Calculated properties

a learned potential, on slabs that it relaxed and DFT didn't gives InGaO3 II an average surface energy of the equilibrium crystal shape from slabs relaxed with a machine-learned potential rather than DFT of 1.52 J m⁻², a fractional contribution of the dominant facet family to the Wulff surface area, using MLFF-relaxed rather than DFT-relaxed slabs of 48 %, a flatness of the Wulff construction from slabs optimized with a machine-learned interatomic potential and not with DFT of 1, a Wulff shape elongation (MLIP-relaxed slabs, no DFT relaxation) of 1.31 and a Wulff shape sphericity (MLIP-relaxed slabs, no DFT relaxation) of 0.94.